First-principles data

compound	symmetry	case	functional	remark	result
Ca4MgAu	F-43m	-	DFT-r2SCAN	-	maximum phonon frequency 215 cm^-1; average phonon frequency ⟨ω⟩ 121 cm^-1; Debye temperature θ_D from the average phonon frequency 233 K; largest phonon band gap 15 cm^-1; vibrational energy at 0 K 22.6 meV per atom; gravimetric heat capacity at constant volume (298 K) 0.379 kJ/(kg K)
Y3AsTe2	P-3m1	-	r2SCAN+SOC	-	density of states within about 0.2 eV of the Fermi energy 0.445 states/eV per atom
tetragonal HfSiS(001)/polar orthorhombic ZrO2(100)	-	-	r2SCAN+rVV10	this method failed a lab check: work of separation	W_sep 1.95 J/m2
tetragonal ordered Nb0.125Ta0.875	P4/mmm	-	LDA (VWN)	-	density of states within about 0.2 eV of the Fermi energy 1.421 states/eV per atom
trigonal CsNi2CoO6(0001)	P-31m	spin-restricted	r2SCAN+U+rVV10	-	valence band maximum below the vacuum level 3.41 eV
cubic Ag3Ga	Pm-3m	-1.6% (111) biaxial strain	DFT (LDA)	-	volume per atom 15.6 Å³ per atom
orthorhombic antiperovskite Ca3AsN(001)/tetragonal SnO2(100) heterojunction, fit 4	-	-	r2SCAN+rVV10 with HSE06 band edges	-	E_v(film) - E_v(substrate) 3.64 eV; E_c(film) - E_c(substrate) 2.42 eV
orthorhombic Ba2Ta2O7	Imma	-	DFT-r2SCAN	has imaginary modes; without LO-TO splitting	ω_max(Γ) 847 cm^-1
tetragonal BaLaMn2O6	P4/mmm	-	r2SCAN+U	-	volume per atom 12.0 Å³ per atom
orthorhombic YCoAl2	Cmmm	-	DFT-r2SCAN	-	N(E_F) 0.39 per eV per atom
hexagonal Y3PdAl5	P-62m	-	DFT-r2SCAN	-	V_zz at the Y nucleus -4.73 ×10²¹ V/m²; η_Q(Y) 0.49; V_zz at the Pd nucleus -1.45 ×10²¹ V/m²; η_Q(Pd) 0.00; Pd quadrupolar coupling constant C_Q (absolute value) 23.1 MHz; highest ν_NQR(Pd) 6.92 MHz
tetragonal Cs2ZnF4	I4/mmm	-	r2SCAN shifted to the HSE06 gap	-	direct-transition absorption onset at α = 1 × 10⁴ cm⁻¹ 7.89 eV; calculated absorption onset energy minus bandgap 0.94 eV; direct-transition absorption onset at α = 10 × 10⁴ cm⁻¹ 8.30 eV; α_dir(589 nm) 0.00 per μm; η_max of an ideal 0.5 μm thick solar cell (direct transitions only) 0.0 %
triclinic Te3SeO8(001)/wurtzite-stannite Cu2CdSiS4(010)	-	-	r2SCAN+rVV10	-	W_sep 0.33 J/m2; closest atomic contact across the interface 2.20 Å; interface dipole barrier -0.76 eV
triclinic C20H28N8Na2NiO6(001)	P-1	top layer N (out of CN), then half a plane of H, C (out of CN), half a plane of H, C, N (out of CN), half a plane of H, H, C, N, C (out of CN) and H	r2SCAN+rVV10	-	site-projected magnetic moment of the outermost Ni atoms 1.64 μ_B
TiNb2Al9	Fmmm	at 5 GPa	DFT-PBEsol	-	wavenumber of the lowest-lying optical phonon at the Brillouin zone centre (negative if imaginary) 131.6 cm^-1
orthorhombic Ag4Sn2BiSb	F222	-	DFT-PBEsol	-	density 8.899 g cm⁻³; mean nearest-neighbour distance 2.815 Å; a-axis lattice constant 8.063 Å; cell parameter along the b axis 8.115 Å; average of the 6 shortest interatomic distances from the Ag site 2.857 Å